First-principles data

Sr6PdPt (Amm2) by r2SCAN+rVV10 → conventional cell volume 608.3 Å³, number of atoms in the cell 16
Cu3Mn3O8 (P43212) by r2SCAN → conventional cell volume (Z = 4) 561.1 Å³, volume per atom 10.02 Å³
Zr8Fe3Ge (P422) by r2SCAN+rVV10 → conventional cell volume (12 atoms) 230.4 Å³, volume per atom 19.20 Å³
W (Im-3m) by EAM (force field) → conventional cell volume 31.70 Å³, number of atoms in the cell 2
Ga4P2AsSb (P3m1) by r2SCAN → conventional cell volume (8 atoms) 183.2 Å³, volume per atom 22.90 Å³
anatase (titania) by PBEsol → conventional cell volume (Z = 4) 136.2 Å³
MoAl5 (P6322) by PET-MAD-S 1.6 (machine-learned potential) → conventional cell volume 180.6 Å³, number of formula units Z 2
copper barium tin sulfide (P3121) by r2SCAN+rVV10 → conventional cell volume (24 atoms) 547.0 Å³
pyrochlore Mn2In2O7 by r2SCAN+U → conventional cell volume (Z = 8) 922.2 Å³
KYMg4S6 (R-3m) by HSE06 → conventional cell volume (hexagonal axes) 861.1 Å³, number of formula units Z 3
Ca2Pd (Pnma) by r2SCAN → conventional cell volume 325.3 Å³, number of formula units Z 4
thallium cobalt trichloride (Pnma) by HSE06 → conventional cell volume (20 atoms) 480.4 Å³
Ba8Sr7CaTi16O48 (I4/mmm) by r2SCANh → conventional cell volume 1952 Å³, number of formula units Z 2, volume per atom 12.20 Å³
CaF2 (P-62m) by r2SCAN → conventional cell volume (9 atoms) 109.1 Å³, volume per atom 12.12 Å³
barium manganese niobate (P-3m1) by r2SCAN+U → conventional cell volume (15 atoms) 211.1 Å³, volume per atom 14.07 Å³
YZrNb2Ge2 (P4mm) by PBEsol → conventional cell volume 116.0 Å³, number of formula units Z 1
Nb4C3N (Cmmm) by PBEsol → conventional cell volume 174.9 Å³, number of formula units Z 2
Li2LaGaS4 (I-42m) by r2SCAN → conventional cell volume (Z = 2) 320.6 Å³
Ni3AgIn5 (I-4m2) by LDA → conventional cell volume 326.2 Å³, number of atoms in the cell 18
GaAl3B2Sb6 (P3m1) by r2SCAN+D3(BJ) → conventional cell volume 301.6 Å³, number of formula units Z 1
CaRu2BSnSi (P4mm) by PBEsol → conventional cell volume (6 atoms) 98.04 Å³
Ba2YCu4O8 (Cmmm) by vdW-DF3-opt2 → conventional cell volume (30 atoms) 402.3 Å³
Y2Ni4CuGa3 (P-4m2) by r2SCAN → conventional cell volume 156.4 Å³, number of formula units Z 1
ScTi3C2S2 (P3m1) by r2SCAN → conventional cell volume (Z = 1) 104.7 Å³
RhCoPd2As2 (P-4m2) by PET-OMat-S (machine-learned potential) → conventional cell volume 90.07 Å³, number of atoms in the cell 6, volume per atom 15.01 Å³
Li3Au4 (R-3) by r2SCAN → conventional cell volume (hexagonal axes) 646.8 Å³, number of atoms in the cell 42
Ag3VSe4 (P-42m) by PBEsol → conventional cell volume (Z = 1) 188.0 Å³
STO (P4mm) by MACE-MPA-0 (machine-learned potential) → conventional cell volume (5 atoms) 61.73 Å³
Li2TaNbO6 (Cm) by MACE-MPA-0 (machine-learned potential) → conventional cell volume 256.8 Å³, number of formula units Z 2, volume per atom 12.84 Å³
CGe2Si5 (I-42m) by HSE06 → conventional cell volume 281.8 Å³, number of formula units Z 2
Ga4AlPSb4 (R3m) by PET-MAD-S 1.6 (machine-learned potential) → conventional cell volume (hexagonal axes) 818.1 Å³, number of formula units Z 3
pilsenite (Bi4Te3) (R-3m) by PBEsol → conventional cell volume (hexagonal axes, 21 atoms) 708.1 Å³